DFT results

PdBi4 (P4/mmm, tetragonal) by r2SCAN+rVV10 -> volume of the conventional unit cell (Z = 1) 141.8 Å³, volume per atom 28.36 Å³
ZnTlScO4 (R3m, rhombohedral) by DFT (PBE) -> cell volume (hexagonal axes, 21 atoms) 286.0 Å³, volume per atom 13.62 Å³
diyttrium carbide (Y2C) (Fd-3m, cubic) by MACE-MPA-0 (machine-learned potential) -> volume of the conventional unit cell (48 atoms) 1097 Å³
Na3Np2ZrS6 (C2/m) by DFT (r2SCAN) -> volume of the conventional unit cell (Z = 2) 543.8 Å³
Y2LuScO6 (P2_1/c, monoclinic) by hybrid DFT (HSE06) -> cell volume (Z = 2) 257.4 Å³
RbYAl8 (C2/m) by PET-OMAD-S (machine-learned potential) -> unit cell volume (Z = 2) 426.8 Å³, volume per atom 21.34 Å³
cooperite (platinum(II) sulfide) by PET-OMAD-S (machine-learned potential) -> unit cell volume (Z = 2) 73.18 Å³
MgSb4Te7 (P-3m1, trigonal) by r2SCAN+rVV10 -> unit cell volume (12 atoms) 383.4 Å³